Q: What does r2SCAN give for Sc3Au2 (P4/mbm) (remark: metallic, and in good metals electrons carry most of the heat)?
A: The bulk/shear modulus ratio is 3.63, the longitudinal wave velocity is 4.01 km s⁻¹, the transverse sound velocity is 1.80 km s⁻¹, the vm is 2.03 km s⁻¹, the Debye temperature (ΘD) is 220 K and the minimum phonon thermal conductivity is 0.56 W/m·K.